We ran MACE-MPA-0 (machine-learned potential) on tetragonal AlLa2Y (P4mm, tetragonal) and found that its cell volume V (Z = 1) is 122.5 Å³. When monoclinic Hf2Zr2Nb3N7 (C2/m, monoclinic) is calculated with PET-OMat-S (machine-learned potential), the cell volume V (28 atoms) is 324.6 Å³. We ran r2SCAN meta-GGA on orthorhombic perovskite BiInO3 (Pna21, orthorhombic) and found that its cell volume V (Z = 4) is 283.0 Å³ and its volume per atom is 14.15 Å³. We ran DFT-LDA on monoclinic Cu2Ga2SO3 (Cm, monoclinic) and found that its cell volume V is 187.9 Å³ and its number of atoms in the cell is 16. We ran r2SCAN meta-GGA on monoclinic KNO2 (Cm, monoclinic) and found that its cell volume V (8 atoms) is 144.7 Å³ and its volume per atom is 18.09 Å³. We ran PET-OMat-S (machine-learned potential) on tetragonal Fe6Pt4NiPd (I4/mmm, tetragonal) and found that its cell volume V is 324.9 Å³ and its number of atoms in the cell is 24. We ran r2SCAN meta-GGA on hexagonal Ti3N (P63/mmc, hexagonal) and found that its cell volume V (8 atoms) is 108.9 Å³ and its volume per atom is 13.61 Å³. When tetragonal Nb2CN (P4/mmm, tetragonal) is calculated with r2SCAN meta-GGA, the cell volume V is 43.92 Å³, the number of atoms in the cell is 4 and the volume per atom is 10.98 Å³. When ZnY2Cu2 (P4/mbm) is calculated with DFT (PBEsol), the cell volume V is 193.3 Å³ and the number of atoms in the cell is 10. When monoclinic MgAl (P2/m, monoclinic) is calculated with DFT-LDA, the cell volume V is 113.4 Å³, the number of formula units Z is 3 and the volume per atom is 18.90 Å³. When orthorhombic Zn5CdSiO8 (Immm, orthorhombic) is calculated with DFT (PBEsol), the cell volume V is 317.1 Å³, the number of formula units Z is 2 and the volume per atom is 10.57 Å³. We ran r2SCAN meta-GGA on hexagonal CO2 (P6222, hexagonal) and found that its cell volume V (9 atoms) is 72.62 Å³. When hexagonal LaNiPt4 (P6/mmm, hexagonal) is calculated with r2SCAN meta-GGA, the cell volume V (12 atoms) is 213.0 Å³ and the volume per atom is 17.75 Å³. When tetragonal Y5Zn2Te (I4/mcm, tetragonal) is calculated with r2SCAN meta-GGA, the cell volume V (Z = 4) is 843.8 Å³. We ran GFN1-xTB (tight binding) on hexagonal MoWS4 (P-6m2, hexagonal) (remark: doubtful: it relaxed to a cell whose proportions differ from the given one's by over 8%) and found that its cell volume V is 103.8 Å³, its number of formula units Z is 1 and its volume per atom is 17.30 Å³. We ran SevenNet-0 (machine-learned potential) on YRu2P2 (I4/mmm) and found that its cell volume V is 158.4 Å³ and its number of atoms in the cell is 10. We ran PET-MAD-S 1.6 (machine-learned potential) on orthorhombic Ti3VC3 (Cmcm, orthorhombic) and found that its cell volume V (28 atoms) is 311.9 Å³. When cubic ordered Sn0.5Si0.5O2 (F-43m, cubic) is calculated with MACE-MPA-0 (machine-learned potential), the cell volume V is 550.3 Å³, the number of atoms in the cell is 24 and the volume per atom is 22.93 Å³. We ran PET-OMAD-S (machine-learned potential) on trigonal Au2AgSn2 (P-3m1, trigonal) and found that its cell volume V (Z = 1) is 109.1 Å³. We ran r2SCAN meta-GGA on tetragonal CuMg2AlS4 (I-42m, tetragonal) and found that its cell volume V is 327.5 Å³, its number of atoms in the cell is 16 and its volume per atom is 20.47 Å³. When tetragonal K2MgGeS4 (I-42m, tetragonal) is calculated with TM, the cell volume V (Z = 2) is 366.5 Å³. We ran MS1 on BaCaHf2O6 (Fm-3m) and found that its cell volume V is 561.7 Å³ and its number of atoms in the cell is 40. We ran SevenNet-0 (machine-learned potential) on NdNiO3 (Pm-3m) and found that its cell volume V (Z = 1) is 55.63 Å³ and its volume per atom is 11.13 Å³. When trigonal Hf3TiSe5Te3 (P3m1, trigonal) is calculated with DFT-LDA, the cell volume V (12 atoms) is 286.9 Å³ and the volume per atom is 23.91 Å³.